Calculated properties

Se-Te-As glass (31 at.% Te and 13 at.% As, balance Se) was studied in DFT-r2SCAN (remark: a learned potential made the glass), where its static dielectric constant equals 19.5. Within DFT-r2SCAN, amorphous Sb34P14Te52 (remark: a learned potential made the glass) is found to have a static dielectric constant of 43.884. titanium scandium oxide glass (Ti0.61Sc0.39O1.805) was studied in DFT-r2SCAN (remark: a learned potential made the glass), where its static dielectric constant equals 26.823. Within DFT-r2SCAN, Hf-Ta-Al-O glass (cation ratio Hf:Ta:Al = 79:11:10) (remark: a learned potential made the glass) is found to have a static dielectric constant of 18.002. Within DFT-r2SCAN, B0.61N0.39:H glass (23 at.% H, 2.021 g/cc) (remark: a learned potential made the glass) is found to have a static dielectric constant of 6.012. Within DFT-r2SCAN, aluminum tin zinc indium oxide glass (Al0.3Sn0.3Zn0.25In0.15O1.525) (remark: a learned potential made the glass) is found to have a static dielectric constant of 13.2. ITZO glass (Sn:In:Zn = 49:29:22) was studied in DFT-r2SCAN (remark: a learned potential made the glass), where its static dielectric constant equals 14.652. SiZrON glass (34 at.% Si, 3.4 at.% Zr, 38.2 at.% O and 24.4 at.% N) was studied in DFT-r2SCAN (remark: a learned potential made the glass), where its static dielectric constant equals 6.448. silicon aluminum calcium oxide glass (Si0.68Al0.23Ca0.09O1.795) was studied in DFT-r2SCAN (remark: a learned potential made the glass), where its static dielectric constant equals 5.450. S-Se-Ge-As glass (25 at.% Se, 24 at.% Ge and 22 at.% As, balance S) was studied in DFT-r2SCAN (remark: a learned potential made the glass), where its static dielectric constant equals 9.528. Within DFT-r2SCAN, amorphous Hf61La39 oxide (remark: a learned potential made the glass) is found to have a static dielectric constant of 22.772. SiN0.852 glass (2.385 g/cc) was studied in DFT-r2SCAN (remark: a learned potential made the glass), where its static dielectric constant equals 9.499.